DFT results

Within r²SCAN, the (10-10) surface of EuZnSi (P63/mmc) (ending in 2 Eu over ZnSi and, on the other side, ending in ZnSi over ZnSi) is found to have an average surface energy of 1.37 J m-2 and a mean tensile surface stress averaged over in-plane directions of 0.7 N/m.
The (001) surface of La3Ni2B2N3 (I4/mmm) (ending in LaN over LaN and B and, on the other side, ending in LaN over B) was studied in r²SCAN, where its average surface energy equals 0.94 J m-2 and its mean tensile surface stress averaged over in-plane directions equals 3.2 N/m.
A (1 1 0) slab of Y₄Fe₃B₆ (C2/m, no. 12) (outermost layer Y, subsurface 2 B and Fe and, on the other side, outermost layer Y, subsurface 2 B and Y) was studied in r²SCAN, where its average surface energy equals 1.82 J m-2 and its mean tensile surface stress averaged over in-plane directions equals 1.9 N/m.
The (211) surface of Zn4P6ON12 (I-43m) (ending in half a plane of N over N and, on the other side, ending in half a plane of N over 2 P) was studied in r²SCAN, where its average surface energy equals 2.19 J m-2 and its mean tensile surface stress averaged over in-plane directions equals -0.9 N/m.
A (3 1 1) slab of yttrium platinum antimonide (F4̄3m, no. 216) (outermost layer Pt, subsurface Sb and, on the other side, outermost layer Y, subsurface Sb) was studied in r²SCAN, where its average surface energy equals 1.46 J m-2 and its mean tensile surface stress averaged over in-plane directions equals 0.5 N/m.
Within r²SCAN, a (1 0 1) slab of ZrTa₃C₄ (I4/mmm, no. 139) (outermost layer ZrC, subsurface TaC and, on the other side, outermost layer TaC, subsurface TaC and TaC) is found to have an average surface energy of 2.51 J m-2 and a mean tensile surface stress averaged over in-plane directions of 2.4 N/m.
Within r²SCAN, a (1 0 0) slab of cubic spinel zinc indium sulfide (outermost layer a half layer of Zn, subsurface In₂S₄) is found to have an average surface energy of 0.50 J m-2, an occupied surface-state energy referenced to the valence band top of 0.62 eV and a mean tensile surface stress averaged over in-plane directions of 0.5 N/m.
Within r²SCAN, a (1 1 1) slab of CaCr₂Al₂₀ (Fd3̄m, no. 227) (outermost layer 3 Al, subsurface CrAl₃ and, on the other side, outermost layer Ca, subsurface 3 Al) is found to have an average surface energy of 1.00 J m-2 and a mean tensile surface stress averaged over in-plane directions of 2.3 N/m.
A (0 0 1) slab of Ni₃Pt (P4/mmm, no. 123) (outermost layer Pt, subsurface Ni and, on the other side, outermost layer Ni, subsurface Ni and Ni) was studied in r²SCAN, where its average surface energy equals 2.22 J m-2 and its mean tensile surface stress averaged over in-plane directions equals 2.6 N/m.
A (0001) slab of 3R-niobium disulfide (outermost layer S, subsurface Nb) was studied in r2SCAN+rVV10, where its average surface energy equals 0.19 J m-2, its E_cleav equals 23.5 meV Å⁻² and its mean tensile surface stress averaged over in-plane directions equals 0.0 N/m.
Within r²SCAN, the (10-10) surface of TaNbC (P3m1) (ending in Nb over C and, on the other side, ending in Ta over C) is found to have an average surface energy of 3.60 J m-2 and a mean tensile surface stress averaged over in-plane directions of 2.3 N/m.
The (10-11) surface of Zr5Sn3P (P63/mcm) (ending in ZrSn over ZrSn and Zr and, on the other side, ending in Zr2P over ZrSn) was studied in r²SCAN, where its average surface energy equals 1.62 J m-2 and its mean tensile surface stress averaged over in-plane directions equals 1.4 N/m.
Within r²SCAN, a (0001) slab of YPt₂Sn (P6₃/mmc, no. 194) (outermost layer Pt, subsurface Sn and, on the other side, outermost layer Y, subsurface Pt) is found to have an average surface energy of 1.43 J m-2 and a mean tensile surface stress averaged over in-plane directions of 0.3 N/m.
The (11-20) surface of Ge3N4 (P31c) (ending in half a plane of N over Ge) was studied in r²SCAN, where its average surface energy equals 2.03 J m-2, its occupied surface-state energy referenced to the valence band top equals 1.05 eV, its energy of the lowest unoccupied surface state below the CBM equals 1.13 eV and its mean tensile surface stress averaged over in-plane directions equals 1.4 N/m.
A (0 0 1) slab of BaSr₁₅ (P4/mmm, no. 123) (outermost layer 2 Sr, subsurface 2 Sr, 2 Sr, 2 Sr, 2 Sr, 2 Sr and BaSr and, on the other side, outermost layer 2 Sr, subsurface BaSr) was studied in r²SCAN, where its average surface energy equals 0.36 J m-2 and its mean tensile surface stress averaged over in-plane directions equals 0.2 N/m.
Within r²SCAN, a (1 1 1̄) slab of Cu₂HgGeTeS₃ (Cm, no. 8) (outermost layer a half layer of Hg, subsurface S) is found to have an average surface energy of 0.39 J m-2 and a mean tensile surface stress averaged over in-plane directions of -0.6 N/m.
Within r²SCAN, a (202̄1) slab of MgCo₆P₄ (P6̄m2, no. 187) (outermost layer CoP, subsurface Co and, on the other side, outermost layer P, subsurface 2 P) is found to have an average surface energy of 1.66 J m-2 and a mean tensile surface stress averaged over in-plane directions of 2.4 N/m.
Within r²SCAN, a (101̄0) slab of delta-tungsten mononitride (outermost layer W, subsurface N and, on the other side, outermost layer N, subsurface W) is found to have an average surface energy of 1.54 J m-2 and a mean tensile surface stress averaged over in-plane directions of 6.0 N/m.
A (0 1 0) slab of V₄WMo₃ (Pmmm, no. 47) (outermost layer V₂Mo₂, subsurface V₂WMo and, on the other side, outermost layer V₂WMo, subsurface V₂Mo₂) was studied in r²SCAN, where its average surface energy equals 2.96 J m-2 and its mean tensile surface stress averaged over in-plane directions equals 4.1 N/m.
A (1 0 0) slab of BaFe₂Se₃ (Pm, no. 6) (outermost layer Se, subsurface Ba, Se and 2 Fe and, on the other side, outermost layer Se, subsurface Ba) was studied in r2SCAN+rVV10, where its average surface energy equals 0.38 J m-2 and its mean tensile surface stress averaged over in-plane directions equals -0.1 N/m.
Within r²SCAN, the (102) surface of Cu4CdZnSn2S8 (P-42m) (ending in half a plane of S over Cu2ZnSnS2 and, on the other side, ending in half a plane of S over Cu2CdSnS4) is found to have an average surface energy of 0.58 J m-2 and a mean tensile surface stress averaged over in-plane directions of 0.4 N/m.
A (0 0 1) slab of RbEr₂Cu₃S₅ (Cmcm, no. 63) (outermost layer S, subsurface Er and, on the other side, outermost layer RbCuS, subsurface S) was studied in r²SCAN, where its average surface energy equals 0.46 J m-2 and its mean tensile surface stress averaged over in-plane directions equals 0.3 N/m.
A (101̄1) slab of La₃BeInS₇ (P6₃, no. 173) (outermost layer LaS, subsurface S and S and, on the other side, outermost layer In, subsurface BeS) was studied in r²SCAN, where its average surface energy equals 0.57 J m-2 and its mean tensile surface stress averaged over in-plane directions equals -0.1 N/m.
A (1 0 0) slab of L12 Mg₃In (outermost layer MgIn, subsurface 2 Mg and, on the other side, outermost layer 2 Mg, subsurface MgIn) was studied in r²SCAN, where its average surface energy equals 0.80 J m-2 and its mean tensile surface stress averaged over in-plane directions equals 0.9 N/m.
A (1 0 0) slab of ErMn₂O₅ (Pbam, no. 55) (outermost layer O, subsurface O and Er) was studied in r2SCAN+U, where its average surface energy equals 1.22 J m-2 and its mean tensile surface stress averaged over in-plane directions equals -1.4 N/m.
A (011̄2) slab of Zr₂CO (R3m, no. 160) (outermost layer Zr, subsurface C, Zr and O and, on the other side, outermost layer O, subsurface Zr) was studied in r²SCAN, where its average surface energy equals 1.84 J m-2 and its mean tensile surface stress averaged over in-plane directions equals -0.1 N/m.
Within r²SCAN, a (0 0 1) slab of BaYCoMnO₅ (Pm, no. 6) (outermost layer Ba, subsurface O and, on the other side, outermost layer Co, subsurface 2 O) is found to have an average surface energy of 0.86 J m-2 and a mean tensile surface stress averaged over in-plane directions of 1.7 N/m.
Within r2SCAN+U, a (0 1 0) slab of Ca₆Ni₅O₁₅ (P2₁, no. 4) (outermost layer Ca, subsurface O and, on the other side, outermost layer Ca₂O, subsurface CaO) is found to have an average surface energy of 0.92 J m-2, an occupied surface-state energy referenced to the valence band top of 0.28 eV and a mean tensile surface stress averaged over in-plane directions of 0.6 N/m.
A (1 1 0) slab of LaFe₄P₁₂ (Im3̄, no. 204) (outermost layer P, subsurface 2 P and, on the other side, outermost layer 2 P, subsurface Fe₂P₂) was studied in r²SCAN, where its average surface energy equals 1.61 J m-2 and its mean tensile surface stress averaged over in-plane directions equals -0.3 N/m.
Within r2SCAN+U, a (0 1 0) slab of Ba₂YWO₆ (C2/m, no. 12) (outermost layer O, subsurface 2 Ba and, on the other side, outermost layer YWO₄, subsurface O) is found to have an average surface energy of 1.07 J m-2, an occupied surface-state energy referenced to the valence band top of 0.37 eV and a mean tensile surface stress averaged over in-plane directions of 0.6 N/m.
The (100) surface of La3Co2Al3 (C2/m) (ending in LaAl over Al and, on the other side, ending in Al over La) was studied in r²SCAN, where its average surface energy equals 0.79 J m-2 and its mean tensile surface stress averaged over in-plane directions equals 1.1 N/m.
Within r²SCAN, the (100) surface of La2Ni4SnSb3 (P-4m2) (ending in LaNi2Sb2 over LaNi2SnSb and, on the other side, ending in LaNi2SnSb over LaNi2Sb2) is found to have an average surface energy of 0.96 J m-2 and a mean tensile surface stress averaged over in-plane directions of 2.1 N/m.